As dissolved in Cu at 750°C under +0.8 GPa was studied in DFT (PBEsol) (remark: positive pressure is hydrostatic tension), where its solute-vacancy binding energy equals 0.332 eV, its exchange barrier equals 0.505 eV and its solute's relaxation volume equals 4.65 Å³.